Calculated properties

[B3PW91] TaTlKCsSe4 in No. 23: average volume per atom = 36.6 Å³ per atom
[r2SCAN] Tl3AsO4 in P63: average volume per atom = 21.5 Å³ per atom
[r2SCAN+rVV10] AuBaP in No. 194: average volume per atom = 25.4 Å³ per atom
[r2SCAN] RhNa2KH6 in No. 164: average volume per atom = 16.0 Å³ per atom